Simulation summary

formula	symmetry	theory	result
Ca2Ni2Zn	Immm, no. 71	r2SCAN	permittivity at 633 nm (ε1) -3.5; permittivity at 633 nm (ε2) 14
Cs3FBr2	P-3m1	HSE06+BSE	binding energy of the lowest direct exciton 0.888 eV; energy of the lowest bright exciton 4.663 eV; refractive index at 589 nm with excitons 1.756
Ta2Ni3Ir3	Pmmm, no. 47	r2SCAN	mean Bader charge (Ta) 1.61 e; mean Bader charge (Ni) -0.15 e; mean Bader charge (Ir) -0.93 e
monoclinic As2Te3(201)/defect chalcopyrite ZnIn2Te4(100) heterostructure	-	r²SCAN+rVV10 with HSE06 band edges	valence offset (film less substrate) 0.299 eV; conduction offset (film less substrate) -0.482 eV